Simulation summary

- Zr2NiRuSb2 (#122): HSE06+SOC undoped Seebeck coefficient (600 K) -54 μV/K, undoped Seebeck coefficient (900 K) -78 μV/K
- RuAsP (#31): HSE06+SOC undoped Seebeck coefficient (600 K) 126 μV/K, undoped Seebeck coefficient (900 K) 70 μV/K
- BaAu2GeTe4 (#23): r2SCAN+SOC (remark: The undoped crystal's own electrons and holes change the coefficient by 10 μV/K or more up to 10¹⁹ per cm³ at 300 K, up to 10²⁰ at 600 K and up to 10²⁰ at 900 K, and the second set's often at heavier doping and lower temperature too. Those values hang on the overlap, and on giving electrons and holes the same relaxation time. r2SCAN can close a real gap. HSE06 gives these bands a gap of 0.11 eV) undoped Seebeck coefficient (a, 300 K) -29 μV/K, undoped Seebeck coefficient (a, 600 K) -60 μV/K, undoped Seebeck coefficient (a, 900 K) -66 μV/K, undoped Seebeck coefficient (b, 300 K) 41 μV/K, undoped Seebeck coefficient (b, 600 K) 66 μV/K, undoped Seebeck coefficient (b, 900 K) 67 μV/K
- HfS2 (#11): r2SCAN+SOC undoped Seebeck coefficient (900 K) -199 μV/K
- AgCd2GaSe4 (#121): HSE06+SOC undoped Seebeck coefficient (900 K) -598 μV/K
- Ba2ZnN2 (#139): r2SCAN+SOC (remark: The undoped crystal's own electrons and holes change the coefficient by 10 μV/K or more up to 10¹⁸ per cm³ at 600 K and up to 10¹⁹ at 900 K, and the second set's often at heavier doping and lower temperature too. Those values, of which some even have their sign reversed, hang on the gap, and on giving electrons and holes the same relaxation time. r2SCAN usually makes a gap too narrow. HSE06 gives these bands a gap of 1.21 eV) undoped Seebeck coefficient (600 K) -151 μV/K, undoped Seebeck coefficient (900 K) -126 μV/K
- La2Ni5C3 (#127): r2SCAN+SOC (remark: The undoped crystal's own electrons and holes change the coefficient by 10 μV/K or more up to 10²¹ per cm³ at 300 K, up to 10²¹ at 600 K and up to 10²¹ at 900 K, and the second set's often at heavier doping and lower temperature too. Those values hang on the overlap, and on giving electrons and holes the same relaxation time. r2SCAN can close a real gap) undoped Seebeck coefficient (300 K) 45 μV/K, undoped Seebeck coefficient (600 K) 39 μV/K, undoped Seebeck coefficient (900 K) 21 μV/K
- Sc2Te3 (#11): HSE06+SOC undoped Seebeck coefficient (best conducting, 900 K) -32 μV/K, undoped Seebeck coefficient (second, 600 K) 26 μV/K, undoped Seebeck coefficient (second, 900 K) 26 μV/K
- Y4TiO4Se4 (#12): r2SCAN+SOC (remark: The undoped crystal's own electrons and holes change the coefficient by 10 μV/K or more up to 10¹⁸ per cm³ at 600 K and up to 10²⁰ at 900 K, and the second set's often at heavier doping and lower temperature too. Those values, of which some even have their sign reversed, hang on the gap, and on giving electrons and holes the same relaxation time. r2SCAN usually makes a gap too narrow. HSE06 gives these bands a gap of 1.18 eV) undoped Seebeck coefficient (300 K) -116 μV/K, undoped Seebeck coefficient (600 K) -161 μV/K, undoped Seebeck coefficient (900 K) -146 μV/K
- Cu2CdGeSe2S2 (#42): r2SCAN+SOC (remark: The undoped crystal's own electrons and holes change the coefficient by 10 μV/K or more up to 10¹⁸ per cm³ at 600 K and up to 10¹⁹ at 900 K, and the second set's often at heavier doping and lower temperature too. Those values, of which some even have their sign reversed, hang on the gap, and on giving electrons and holes the same relaxation time. r2SCAN usually makes a gap too narrow. HSE06 gives these bands a gap of 1.19 eV) undoped Seebeck coefficient (300 K) -594 μV/K, undoped Seebeck coefficient (600 K) -274 μV/K, undoped Seebeck coefficient (900 K) -177 μV/K
- In4Te3 (#58): r2SCAN+SOC (remark: The undoped crystal's own electrons and holes change the coefficient by 10 μV/K or more up to 10¹⁸ per cm³ at 600 K and up to 10¹⁹ at 900 K, and the second set's often at heavier doping and lower temperature too. Those values, of which some even have their sign reversed, hang on the gap, and on giving electrons and holes the same relaxation time. r2SCAN usually makes a gap too narrow. HSE06 gives these bands a gap of 0.44 eV) undoped Seebeck coefficient (300 K) -31 μV/K, undoped Seebeck coefficient (600 K) -59 μV/K, undoped Seebeck coefficient (900 K) -100 μV/K
- Bi2TeI (#166): r2SCAN+SOC (remark: The undoped crystal's own electrons and holes change the coefficient by 10 μV/K or more up to 10²⁰ per cm³ at 300 K, up to 10²⁰ at 600 K and up to 10²¹ at 900 K, and the second set's often at heavier doping and lower temperature too. Those values, of which some even have their sign reversed, hang on the overlap, and on giving electrons and holes the same relaxation time. r2SCAN can close a real gap. HSE06 gives these bands no gap) undoped Seebeck coefficient (a, 300 K) -14 μV/K